Simulation summary

Compound; Symmetry; System; Method; Result
BaLa4Cu4FeO13; P4/m; at 300 K; r2SCAN+U; "median mean free path of heat carriers 13 nm; median group velocity vg of the heat carriers 2.8 km s⁻¹; median heat-carrier lifetime 5.3 ps"
GeSeS; P21/c; at 300 K; r2SCAN+rVV10; "median mean free path of heat carriers 28 nm; median group velocity vg of the heat carriers 1.6 km s⁻¹; median heat-carrier lifetime 16 ps"
AgIrS₂; P2₁/m; at T = 300 K; r²SCAN; "median mean free path of heat carriers 34 nm; median group velocity vg of the heat carriers 2.7 km s⁻¹; median heat-carrier lifetime 13 ps"
Cu₂MgCr₄S₈; R-3m; at T = 300 K; r²SCAN; "median mean free path of heat carriers 26 nm; median group velocity vg of the heat carriers 3.3 km s⁻¹; median heat-carrier lifetime 6.7 ps"
CuMn(PO₄)₂; P2₁/m; at T = 300 K; r2SCAN+U; "median mean free path of heat carriers 9.0 nm; median group velocity vg of the heat carriers 2.6 km s⁻¹; median heat-carrier lifetime 3.1 ps"
ordered MgSe₀.₅S₀.₅; P-4m2; at T = 600 K; r²SCAN; "median mean free path of heat carriers 43 nm; median group velocity vg of the heat carriers 2.9 km s⁻¹; median heat-carrier lifetime 15 ps"
TlAlF₄ (thallium tetrafluoroaluminate); C2/c; at T = 300 K; r²SCAN; "median mean free path of heat carriers 2.1 nm; median group velocity vg of the heat carriers 2.8 km s⁻¹; median heat-carrier lifetime 0.76 ps"
CuGa₃As₂Se₂; P-4m2; at T = 600 K; r²SCAN; "median mean free path of heat carriers 67 nm; median group velocity vg of the heat carriers 2.3 km s⁻¹; median heat-carrier lifetime 26 ps"
CdSb2O6; P-31m; at 600 K; r²SCAN; "median mean free path of heat carriers 16 nm; median group velocity vg of the heat carriers 2.7 km s⁻¹; median heat-carrier lifetime 6.2 ps"
Ca₂SnI₆; P-31m; at T = 300 K; r2SCAN+rVV10; "median mean free path of heat carriers 14 nm; median group velocity vg of the heat carriers 1.2 km s⁻¹; median heat-carrier lifetime 11 ps"
BaP₃; P2₁/c; at T = 600 K; r2SCAN+rVV10; "median mean free path of heat carriers 13 nm; median group velocity vg of the heat carriers 2.2 km s⁻¹; median heat-carrier lifetime 5.0 ps"
NiS2O6F2; P-3; at 300 K; r2SCAN+U+rVV10; "median mean free path of heat carriers 15 nm; median group velocity vg of the heat carriers 2.6 km s⁻¹; median heat-carrier lifetime 5.0 ps"
trigonal V₆C₅; -; at T = 600 K; r²SCAN; "median mean free path of heat carriers 58 nm; median group velocity vg of the heat carriers 5.0 km s⁻¹; median heat-carrier lifetime 13 ps"
YNbRh₂Bi₂; Pmn2₁; at T = 600 K; r²SCAN; "median mean free path of heat carriers 29 nm; median group velocity vg of the heat carriers 2.1 km s⁻¹; median heat-carrier lifetime 12 ps"
Co (cobalt); P4₁32; at T = 300 K; r²SCAN; "median mean free path of heat carriers 2.2 nm; median group velocity vg of the heat carriers 1.9 km s⁻¹; median heat-carrier lifetime 0.91 ps"
YBiTe₃; P2₁/m; at T = 600 K; r2SCAN+rVV10; "median mean free path of heat carriers 20 nm; median group velocity vg of the heat carriers 1.4 km s⁻¹; median heat-carrier lifetime 15 ps"
LiScSiO4; Pnma; at 300 K; r²SCAN; "median mean free path of heat carriers 25 nm; median group velocity vg of the heat carriers 4.2 km s⁻¹"
ZnNi2O4; I41/a; at 300 K; r2SCAN+U; "median mean free path of heat carriers 100 nm; median group velocity vg of the heat carriers 3.6 km s⁻¹; median heat-carrier lifetime 24 ps"
ordered SnSe₀.₅S₁.₅; Cm; at T = 600 K; r2SCAN+rVV10; "median mean free path of heat carriers 25 nm; median group velocity vg of the heat carriers 2.8 km s⁻¹; median heat-carrier lifetime 8.9 ps"
L12 TaRh3; Pm-3m; at 600 K; r²SCAN; "median mean free path of heat carriers 13 nm; median group velocity vg of the heat carriers 1.8 km s⁻¹; median heat-carrier lifetime 6.7 ps"
Ru(TeO₃)₂; P2₁/c; at T = 600 K; r²SCAN; "median mean free path of heat carriers 18 nm; median group velocity vg of the heat carriers 2.1 km s⁻¹; median heat-carrier lifetime 7.6 ps"
CaMn(BO₃)₂; R-3; at T = 600 K; r2SCAN+U; "median mean free path of heat carriers 18 nm; median group velocity vg of the heat carriers 4.3 km s⁻¹; median heat-carrier lifetime 3.4 ps"
CsLaCdTe₃; Cmcm; at T = 300 K; r2SCAN+rVV10; "median mean free path of heat carriers 14 nm; median group velocity vg of the heat carriers 1.2 km s⁻¹; median heat-carrier lifetime 11 ps"
V4Co5Sb5; I-4; at 300 K; r²SCAN; "median mean free path of heat carriers 120 nm; median group velocity vg of the heat carriers 2.9 km s⁻¹; median heat-carrier lifetime 35 ps"